DFT results

r2SCAN+rVV10 predicts that K4Li2HgS4 (C2/m) has a total spin moment per formula unit of 0.00 μB.
PBEsol+SOC gives MnAl2 (Fddd) (remark: another spin order may be lower) a total spin moment of 1.00 μB per formula unit.
GGA-PBE predicts that RbAg2Cu2Se2S (Cmcm, No. 63) has a total spin moment of 0.00 μB per formula unit.
r2SCAN+rVV10 predicts that BaSiSe3 (C2/m) has a magnetic moment per formula unit of 0.00 μB.
HSE gives Mg4HgS5 (I-4, No. 82) a net moment of 0.00 μB/formula unit.
LDA predicts that MnNiGe (P6_3/mmc, No. 194) (remark: other calculations of this phase find no net moment) has a magnetic moment per formula unit of 2.36 μB.
r²SCAN gives TmPtScO5 (Cm, No. 8) (remark: 4f moments left out) a total magnetic moment of 0.00 μB per formula unit.
HISS predicts that CaMnIrGe2 (I-4m2, No. 119) (remark: other calculations of this phase find no net moment) has a net moment of 3.51 μB/formula unit.
r2SCAN+U predicts that Ni3ZrO5 (Cmcm, No. 63) has a magnetic moment of 0.00 μB per formula unit.
r²SCAN gives LiY2Cr3O6(CO3)2 (P-1, No. 2) (remark: the magnetic order is undecided) a net moment per formula unit of 0.00 μB.
r²SCAN gives YAl (Cmcm, No. 63) (remark: the magnetic order is undecided) a total magnetic moment per formula unit of 0.4 Bohr magnetons.
GGA-PBEsol predicts that CrTiNbN3 (P3m1) (remark: another spin order may be lower) has a net moment of 2.24 μB/formula unit.
r²SCAN predicts that CsUCuSe3 (Cmcm, No. 63) has a total magnetic moment per formula unit of 2.00 μB.
r²SCAN predicts that Mg2PdSn (F-43m, No. 216) has a total magnetic moment per formula unit of 0.00 μB.
r²SCAN predicts that BaTaTeO6 (P-31c, No. 163) has a net moment per formula unit of 0.00 μB.
HSE predicts that MnFeHfGe2 (I-4m2, No. 119) (remark: another spin order may be lower) has a total magnetic moment of 5.91 μB/formula unit.
HSEsol predicts that AgZn2InTe4 (I-4) has a total spin moment of 0.00 μB per formula unit.
LDA gives Sr2MnRePb4 (I-4m2, No. 119) (remark: another spin order may be lower) a total spin moment of 3.26 μB per formula unit.
r2SCAN+rVV10 gives CdFeTe2 (Pmc21) a net magnetic moment of 0.00 μB per formula unit.
revPBE+D3 predicts that La3Se4 (I-43d) has a total magnetic moment of 0.00 μB per formula unit.
GGA-PBEsol gives Ba3La8CuF32 (Cm, No. 8) (remark: the magnetic order is undecided) a net magnetic moment of 1.00 μB per formula unit.
r2SCAN+U predicts that ZrWO4 (I4_1/amd, No. 141) has a total magnetic moment per formula unit of 2.00 μB.
r²SCAN predicts that SrGd2O4 (Fd-3m, No. 227) has a magnetic moment of 0.00 μB/formula unit.
r²SCAN gives CoFeO2 (Aem2) a net moment of 0.00 μB/formula unit.